Calculated properties

With DFT (r2SCAN), we obtain for AlHf2Pd4Zn (P-3m1, no. 164) a nearest neighbours (Pd–Al) of 2.57 Å, a nearest neighbours (Pd–Zn) of 2.57 Å and a nearest neighbours (Hf–Pd) of 2.81 Å.

Calculations on GaO6PaSr2 (P2_1/c, no. 14) with DFT (r2SCAN) yield a nearest neighbours (Ga–O) of 2.01 Å, a nearest neighbours (Pa–O) of 2.16 Å and a nearest neighbours (Sr–O) of 2.55 Å.

Calculations on RuTiZn (I4mm, no. 107) with DFT (r2SCAN) yield a nearest neighbours (Ti–Ru) of 2.58 Å and a nearest neighbours (Ru–Zn) of 2.68 Å.

Calculations on Ir3La2Si4Ta (P-4m2, no. 115) with DFT (r2SCAN) yield a nearest neighbours (Ir–Si) of 2.43 Å, a nearest neighbours (Ta–Si) of 2.58 Å and a nearest neighbours (La–Si) of 3.19 Å.

Calculations on Cs3Ag2PdF9 (P-3m1) with DFT (r2SCAN) yield a nearest neighbours (Pd–F) of 2.01 Å, a nearest neighbours (Ag–F) of 2.27 Å and a nearest neighbours (Cs–F) of 3.01 Å.

Calculations on K3MoO7P (C2/m, no. 12) with DFT (r2SCAN) yield a nearest neighbours (P–O) of 1.52 Å, a nearest neighbours (Mo–O) of 1.75 Å and a nearest neighbours (K–O) of 2.61 Å.

With r2SCAN+rVV10, we obtain for LiNpS4Y (Imma, no. 74) a nearest neighbours (Li–S) of 2.52 Å, a nearest neighbours (Np–S) of 2.68 Å and a nearest neighbours (Y–S) of 2.73 Å.

Calculations on Li7In2 (P-3m1) with DFT (r2SCAN) yield a nearest neighbours (Li–Li) of 2.79 Å and a nearest neighbours (Li–In) of 2.84 Å.

With r2SCAN+rVV10, we obtain for Tl2YPuS4 (P2/m) a nearest neighbours (Y–S) of 2.75 Å, a nearest neighbours (Pu–S) of 2.79 Å and a nearest neighbours (Tl–S) of 3.20 Å.

With r2SCAN+rVV10, we obtain for FrK2Po4Ta (I-42m, no. 121) a nearest neighbours (Ta–Po) of 2.71 Å, a nearest neighbours (K–Po) of 3.53 Å and a nearest neighbours (Fr–Po) of 3.85 Å.

With DFT (r2SCAN), we obtain for AuIn2PdSr (P4/nmm, no. 129) a nearest neighbours (Pd–In) of 2.66 Å, a nearest neighbours (Au–In) of 2.72 Å and a nearest neighbours (Sr–Pd) of 3.55 Å.

With DFT (r2SCAN), we obtain for Al3PtY2 (R-3m, no. 166) a nearest neighbours (Pt–Al) of 2.72 Å and a nearest neighbours (Y–Al) of 3.18 Å.

With r2SCAN+rVV10, we obtain for AgKRbSb (P2_1/m, no. 11) a nearest neighbours (Ag–Sb) of 2.69 Å, a nearest neighbours (K–Sb) of 3.56 Å and a nearest neighbours (Rb–K) of 3.65 Å.

With DFT (r2SCAN), we obtain for CrCuS4Zr (P2/m, no. 10) a nearest neighbours (Cu–S) of 2.37 Å, a nearest neighbours (Cr–S) of 2.44 Å and a nearest neighbours (Zr–S) of 2.55 Å.

With DFT (r2SCAN), we obtain for Cu2Ge2MgY (P-3m1, no. 164) a nearest neighbours (Cu–Ge) of 2.43 Å, a nearest neighbours (Mg–Cu) of 2.73 Å and a nearest neighbours (Y–Ge) of 2.99 Å.

Calculations on BaHg4 (I4/mmm, no. 139) with DFT (r2SCAN) yield a nearest neighbours (Hg–Hg) of 2.88 Å and a nearest neighbours (Ba–Hg) of 3.52 Å.